Calculated properties

Calculations on defect chalcopyrite CdIn₂Te₄ with r2SCAN+rVV10 yield a vibrational Helmholtz free energy at 50 K of 18 meV/atom, a vibrational Helmholtz free energy at 100 K of 9 meV/atom, a vibrational Helmholtz free energy at 200 K of -22 meV/atom, a vibrational Helmholtz free energy at 298 K of -64 meV/atom, a vibrational Helmholtz free energy at 600 K of -240 meV/atom and a vibrational Helmholtz free energy at 1000 K of -532 meV/atom.

With r2SCAN meta-GGA, we obtain for KCaVO₄ (#63) a vibrational Helmholtz free energy at 50 K of 64 meV/atom, a vibrational Helmholtz free energy at 100 K of 62 meV/atom, a vibrational Helmholtz free energy at 200 K of 51 meV/atom, a vibrational Helmholtz free energy at 298 K of 32 meV/atom, a vibrational Helmholtz free energy at 600 K of -64 meV/atom and a vibrational Helmholtz free energy at 1000 K of -246 meV/atom.

Calculations on CuRu2(P2O7)2 (P-1) with r2SCAN meta-GGA yield a vibrational Helmholtz free energy at 50 K of 93 meV/atom, a vibrational Helmholtz free energy at 100 K of 91 meV/atom, a vibrational Helmholtz free energy at 200 K of 84 meV/atom, a vibrational Helmholtz free energy at 298 K of 70 meV/atom, a vibrational Helmholtz free energy at 600 K of -2 meV/atom and a vibrational Helmholtz free energy at 1000 K of -149 meV/atom.

With r2SCAN meta-GGA, we obtain for Cs₂MgH₄ (#62) a vibrational Helmholtz free energy at 50 K of 85 meV/atom, a vibrational Helmholtz free energy at 100 K of 80 meV/atom, a vibrational Helmholtz free energy at 200 K of 63 meV/atom, a vibrational Helmholtz free energy at 298 K of 38 meV/atom, a vibrational Helmholtz free energy at 600 K of -69 meV/atom and a vibrational Helmholtz free energy at 1000 K of -262 meV/atom.

Calculations on AgSnO(PO4) (C2/c) with r2SCAN meta-GGA yield a vibrational Helmholtz free energy at 50 K of 78 meV/atom, a vibrational Helmholtz free energy at 100 K of 76 meV/atom, a vibrational Helmholtz free energy at 200 K of 65 meV/atom, a vibrational Helmholtz free energy at 298 K of 47 meV/atom, a vibrational Helmholtz free energy at 600 K of -41 meV/atom and a vibrational Helmholtz free energy at 1000 K of -211 meV/atom.

Calculations on SrNi₂Al₉ (#191) with r2SCAN meta-GGA yield a vibrational Helmholtz free energy at 50 K of 42 meV/atom, a vibrational Helmholtz free energy at 100 K of 40 meV/atom, a vibrational Helmholtz free energy at 200 K of 27 meV/atom, a vibrational Helmholtz free energy at 298 K of 4 meV/atom, a vibrational Helmholtz free energy at 600 K of -107 meV/atom and a vibrational Helmholtz free energy at 1000 K of -313 meV/atom.

Calculations on ZnCrRhO₄ (#74) with r2SCAN+U yield a vibrational Helmholtz free energy at 50 K of 73 meV/atom, a vibrational Helmholtz free energy at 100 K of 72 meV/atom, a vibrational Helmholtz free energy at 200 K of 66 meV/atom, a vibrational Helmholtz free energy at 298 K of 53 meV/atom, a vibrational Helmholtz free energy at 600 K of -22 meV/atom and a vibrational Helmholtz free energy at 1000 K of -177 meV/atom.

With r2SCAN meta-GGA, we obtain for TlYbS₂ (#166) a vibrational Helmholtz free energy at 50 K of 24 meV/atom, a vibrational Helmholtz free energy at 100 K of 17 meV/atom, a vibrational Helmholtz free energy at 200 K of -10 meV/atom, a vibrational Helmholtz free energy at 298 K of -48 meV/atom, a vibrational Helmholtz free energy at 600 K of -208 meV/atom and a vibrational Helmholtz free energy at 1000 K of -479 meV/atom.

Calculations on Fe₃AlSi₂ (#123) with r2SCAN meta-GGA yield a vibrational Helmholtz free energy at 50 K of 56 meV/atom, a vibrational Helmholtz free energy at 100 K of 56 meV/atom, a vibrational Helmholtz free energy at 200 K of 48 meV/atom, a vibrational Helmholtz free energy at 298 K of 33 meV/atom, a vibrational Helmholtz free energy at 600 K of -53 meV/atom and a vibrational Helmholtz free energy at 1000 K of -225 meV/atom.

Calculations on CsCuC2 (P42/mmc) with r2SCAN meta-GGA yield a vibrational Helmholtz free energy at 50 K of 66 meV/atom, a vibrational Helmholtz free energy at 100 K of 60 meV/atom, a vibrational Helmholtz free energy at 200 K of 38 meV/atom, a vibrational Helmholtz free energy at 298 K of 7 meV/atom, a vibrational Helmholtz free energy at 600 K of -125 meV/atom and a vibrational Helmholtz free energy at 1000 K of -354 meV/atom.

Calculations on Lu2CAt2 (P-3m1) with r2SCAN+rVV10 yield a vibrational Helmholtz free energy at 50 K of 26 meV/atom, a vibrational Helmholtz free energy at 100 K of 19 meV/atom, a vibrational Helmholtz free energy at 200 K of -7 meV/atom, a vibrational Helmholtz free energy at 298 K of -44 meV/atom, a vibrational Helmholtz free energy at 600 K of -201 meV/atom and a vibrational Helmholtz free energy at 1000 K of -469 meV/atom.

Calculations on YCuSi (#194) with r2SCAN meta-GGA yield a vibrational Helmholtz free energy at 50 K of 34 meV/atom, a vibrational Helmholtz free energy at 100 K of 31 meV/atom, a vibrational Helmholtz free energy at 200 K of 15 meV/atom, a vibrational Helmholtz free energy at 298 K of -13 meV/atom, a vibrational Helmholtz free energy at 600 K of -139 meV/atom and a vibrational Helmholtz free energy at 1000 K of -366 meV/atom.